First-principles data

LiAl5Se8 (P-42m)
functional: r²SCAN+rVV10
electron effective mass for density of states calculations: 0.60 m₀
N_c at room temperature: 1.2e+19 cm⁻³
energy separation to the next conduction band: 0.04 eV
hole effective mass: 1.0 m₀
valence-band density-of-states effective mass: 3.9 m₀
N_V (300 K): 2e+20 cm⁻³

La2GaTe (No. 123)
functional: r²SCAN+rVV10
real part of the dielectric function at 633 nm: 0.82
imaginary relative permittivity (2nk) at 633 nm: 9.9

CsRbSnTeS2 (No. 12)
functional: r²SCAN+rVV10
electric field gradient V_zz at Cs: 3.36 ×10²¹ V/m²
cesium electric field gradient (EFG) asymmetry parameter: 0.86
Cs quadrupolar coupling constant C_Q (absolute value): 0.279 MHz
highest Cs NQR frequency: 0.055 MHz
electric field gradient V_zz at Rb: 2.30 ×10²¹ V/m²
rubidium electric field gradient (EFG) asymmetry parameter: 0.66

RbLiHfS3 (Cmcm), interstitial S, in the growth that favours it most
functional: r²SCAN with HSE06 band edges
formation energy at the VBM for charge state +2: 0.44 eV
formation energy at the VBM for charge state +1: 0.49 eV
formation energy at the VBM for charge state -1: 3.94 eV
formation energy at the VBM for charge state -2: 6.38 eV

double-layer HfNCl
functional: r²SCAN+rVV10
remark: this method failed a lab check: normal stiffness
k_n: 49.9 GPa/nm

Mg2AgIn8 (No. 123)
functional: the RPA on formation and cohesion (on r²SCAN's orbitals)
cohesive energy in the random-phase approximation: 2.30 eV/atom

BaTiV2O8 (No. 12)
functional: DFT-r2SCAN
mean atomic volume: 15.3 Å^3/atom

Cd5V3O(PO4)6 (C2/c)
functional: r²SCAN+U
T_CW: -0.78 K

FeB-type HfSi
functional: DFT-r2SCAN
G: 104 GPa
elastic modulus: 255 GPa
transverse contraction ratio: 0.23
calculated density: 10.1 g/cm³
bulk modulus of elasticity: 159 GPa
A_U: 0.37
expt.: density = 10.27 g/cm³ (FeB type)

Rb2Li2CeSe4 (No. 12)
functional: r²SCAN+rVV10
hole eff. mass (a direction): 1.2 m₀
m*_h,b: 2.6 m₀

ZrTa5C6 (No. 12)
functional: DFT-r2SCAN
volume-normalised absorption cross-section of a small spherical particle in water over 400–700 nm: 27 μm²/μm³
volume-normalised absorption cross-section of a small spherical particle in water over 700–1350 nm: 4.7 μm²/μm³

CaPd2Ga (No. 194)
functional: DFT-r2SCAN
elastic tensor component C11: 143 GPa
elastic tensor component C12: 72.8 GPa
elastic tensor component C13: 36.2 GPa
elastic tensor component C33: 71.3 GPa
elastic tensor component C44: 28.7 GPa